Calculated properties

According to DFT-PBE, Sn₂Ir₂RuZr₂ (P4̄m2) has a unit cell volume of 133.8 Å³ and a number of formula units Z of 1. According to r2SCAN+rVV10, RhRe₂ (Cmcm) has a volume of the unit cell of 169.9 Å³ and a number of formula units Z of 4. At the SevenNet-0+D3(BJ) (machine-learned potential) level, RbCdCO₃H (P6̄m2) shows a conventional cell volume of 104.6 Å³, a number of atoms in the cell of 7 and a volume per atom of 14.94 Å³. According to DFT-r2SCAN, Mg₄S₃Te (Amm2) has a cell volume V of 403.1 Å³ and a number of formula units Z of 2. According to DFT-PBEsol, WVHfC₂ (R3m) has a cell volume (hexagonal axes) of 177.1 Å³, a number of formula units Z of 3 and a volume per atom of 11.81 Å³. According to r2SCAN+rVV10, CoCd3 (I4/mmm) has a volume of the unit cell (Z = 2) of 143.0 Å³. At the PET-OMat-S (machine-learned potential) level, HgSbSe₂ (R3̄m) shows a unit-cell volume (hexagonal axes, Z = 3) of 318.5 Å³. At the PET-MAD-S 1.6 (machine-learned potential) level, ThLiNS (R3̄m) shows a unit cell volume (hexagonal axes) of 427.2 Å³ and a number of atoms in the cell of 24. At the rev-vdW-DF2 level, Ga₂MgSb₂Te (P6₃/mmc) shows a cell volume V of 370.8 Å³, a number of formula units Z of 2 and a volume per atom of 30.90 Å³. According to rev-vdW-DF2, AsOBr (P4/nmm) has a conventional cell volume (Z = 2) of 106.6 Å³ and a volume per atom of 17.76 Å³. At the DFT (LDA) level, Ga₂In₂PSb₃ (R3̄m) shows a conventional cell volume (hexagonal axes) of 550.7 Å³ and a number of formula units Z of 3. According to DFT-PBE, Zn₂CdMgTe₄ (P3m1) has a unit cell volume of 259.6 Å³ and a number of formula units Z of 1. According to DFT-PBEsol, Zr5Pb3 (P63/mcm) has a volume of the conventional unit cell (16 atoms) of 366.7 Å³. At the r2SCAN+D3(BJ) level, AlB₇N₈ (Imm2) shows a unit cell volume of 308.8 Å³ and a number of formula units Z of 2. According to DFT-PBEsol, ZnAl4As4S (R3m) has a volume of the conventional unit cell (hexagonal axes) of 665.2 Å³ and a number of atoms in the cell of 30. According to r2SCANh, CuGeAsSe (R3m) has a cell volume (hexagonal axes, 12 atoms) of 259.2 Å³. According to vdW-DF-cx, strontium nitride hydride (P3̄m1) has a volume of the unit cell (4 atoms) of 77.22 Å³. According to DFT-r2SCAN, Ca3Au2Pb (P4/mmm) has a unit cell volume of 152.8 Å³, a number of formula units Z of 1 and a volume per atom of 25.47 Å³. According to DFT-PBE, ZrSi2 (Cmcm) has a unit cell volume of 201.6 Å³, a number of formula units Z of 4 and a volume per atom of 16.80 Å³. At the r2SCAN+D3(BJ) level, Ta₂Hf₂TeSe (Imma) shows a unit cell volume of 523.4 Å³ and a number of formula units Z of 4. At the DFT-PBE level, Li₅ON (P6₃/mmc) shows a volume of the conventional unit cell of 120.1 Å³, a number of atoms in the cell of 14 and a volume per atom of 8.580 Å³. According to DFT-HSE06, CdCu₂GeSe₂S₂ (P1) has a unit-cell volume (8 atoms) of 174.3 Å³. At the DFT-r2SCAN level, Rh₂AgF₇ (Imma) shows a cell volume V of 589.6 Å³ and a number of atoms in the cell of 40. According to DFT-r2SCAN, LiPN2 (I-42d) has a volume of the conventional unit cell (16 atoms) of 149.4 Å³ and a volume per atom of 9.340 Å³.